DFT results

We ran DFT-r2SCAN on LiGdS2 (space group R-3m) and found that its unit cell volume (hexagonal axes) is 251.0 Å³ and its number of atoms in the cell is 12. When Rb4GeO4 (space group C2/c) is calculated with DFT-r2SCAN, the cell volume (Z = 4) is 760.0 Å³. We ran r2SCAN+U on triclinic V₅O₆ (space group P1̄) and found that its unit cell volume is 113.4 Å³ and its number of formula units Z is 1. When monoclinic Ga₁₁AgO₁₂F₁₂ (space group C2) is calculated with r2SCAN+rVV10, the cell volume (Z = 2) is 766.8 Å³ and the volume per atom is 10.65 Å³. When hexagonal V₄GePN₂ (space group P6̄m2) is calculated with DFT-r2SCAN, the unit cell volume is 91.52 Å³ and the number of formula units Z is 1. We ran DFT-PBEsol on tetragonal NiFe₇ (space group P4/mmm) and found that its unit cell volume (8 atoms) is 88.08 Å³. When rhombohedral Al₄GaAg (space group R3̄m) is calculated with revTPSS, the volume of the conventional unit cell (hexagonal axes, Z = 3) is 294.8 Å³ and the volume per atom is 16.38 Å³. When monoclinic InKS₂ (space group C2/c) is calculated with DFT-r2SCAN, the volume of the unit cell is 1818 Å³, the number of atoms in the cell is 64 and the volume per atom is 28.41 Å³. When orthorhombic Mo₂VHfN₂ (space group Amm2) is calculated with DFT-HSE06, the unit cell volume (12 atoms) is 148.6 Å³ and the volume per atom is 12.38 Å³. When tetragonal PtRh₂Lu₃ (space group P4/mmm) is calculated with DFT-HSE06, the cell volume V (Z = 1) is 115.0 Å³ and the volume per atom is 19.16 Å³. When trigonal Al₂GaSb₃ (space group P3m1) is calculated with DFT-r2SCAN, the volume of the unit cell (Z = 1) is 175.6 Å³ and the volume per atom is 29.27 Å³. When bromellite (beryllium oxide) is calculated with RPBE, the volume of the unit cell is 28.77 Å³ and the number of formula units Z is 2. We ran r2SCAN+rVV10 on monoclinic CaSiN₂ (calcium silicon nitride) (space group Cc) and found that its conventional cell volume is 580.3 Å³ and its number of atoms in the cell is 48. We ran PET-OMat-S (machine-learned potential) on tetragonal Ga₃ZnBa (space group I4mm) and found that its cell volume (10 atoms) is 230.8 Å³ and its volume per atom is 23.08 Å³. We ran HSEsol on tetragonal AuKS₂ (space group P4/mbm) and found that its cell volume is 194.0 Å³ and its number of atoms in the cell is 8. We ran DFT (LDA) on Ga2AlP2N (space group Cm) and found that its cell volume is 199.5 Å³, its number of atoms in the cell is 12 and its volume per atom is 16.63 Å³.